Simulation summary

Crystal	Symmetry	Method	Result
ordered In0.75Ga0.25	Pm-3m, no. 221	r2SCAN+D3(BJ)-ATM	cell volume (4 atoms) 94.62 Å³; volume per atom 23.66 Å³
intermetallic Pd4Pt4In	I4/mmm, no. 139	SevenNet-0 (machine-learned potential)	cell volume (18 atoms) 291.2 Å³
zinc-blende AlAs	F-43m, no. 216	CHGNet 0.3.0+D3(BJ) (machine-learned potential)	cell volume (Z = 4) 180.2 Å³
ZrSiO4	Cmmm, no. 65	revPBE	cell volume (12 atoms) 128.3 Å³; volume per atom 10.69 Å³
Zn3Cd2SeSTe3	Cm, no. 8	DFT-r2SCAN	cell volume 558.9 Å³; number of formula units Z 2
intermetallic TiTcCo	Ima2, no. 46	DFT-r2SCAN	cell volume (Z = 4) 161.3 Å³; volume per atom 13.44 Å³
Sc6Zn5Si	Cmmm	MACE-MPA-0 (machine-learned potential)	cell volume (24 atoms) 439.4 Å³; volume per atom 18.31 Å³
LiBiO3	Pnna	r2SCAN+U	cell volume 244.2 Å³; number of atoms in the cell 20; volume per atom 12.21 Å³
tetragonal MoO2	-	DFT-r2SCAN	cell volume (6 atoms) 68.49 Å³; volume per atom 11.41 Å³
Cu7Ni2H6Si12CO38	P-1, no. 2	r2SCAN+U+rVV10	cell volume (Z = 1) 712.8 Å³
intermetallic Zr5Ni2Au	P-4m2, no. 115	EAM (force field)	cell volume 157.1 Å³; number of atoms in the cell 8; volume per atom 19.64 Å³
Ti2OSe2	I4/mmm	r2SCAN+rVV10	cell volume (Z = 2) 191.6 Å³; volume per atom 19.16 Å³